- L12 AuPd3: DFT (r2SCAN) volume of the conventional unit cell 62.40 Å³, number of atoms in the cell 4, volume per atom 15.60 Å³
- SnF2 (stannous fluoride) in P4/nmm, no. 129: hybrid DFT (HSE06) cell volume V (Z = 2) 90.54 Å³
- Lu4ZrAg5 in P4/mmm, no. 123: hybrid DFT (HSE06) unit cell volume (Z = 1) 223.4 Å³
- TiVO4 in Pmc21: DFT (PBE) volume of the conventional unit cell 198.0 Å³, number of atoms in the cell 12
- MgCd3HgO5 in P1, no. 1: DFT (r2SCAN) unit cell volume 155.2 Å³, number of formula units Z 1, volume per atom 15.52 Å³
- NaTiVF6 in C2/c, no. 15: r²SCAN+U cell volume 475.6 Å³, number of formula units Z 4, volume per atom 13.21 Å³
- LuPaO4 in P4/mmm, no. 123: DFT (r2SCAN) cell volume (Z = 1) 75.18 Å³
- MoN (molybdenum mononitride) in P63/mmc, no. 194: MACE-MPA-0 (machine-learned potential) cell volume (Z = 4) 79.48 Å³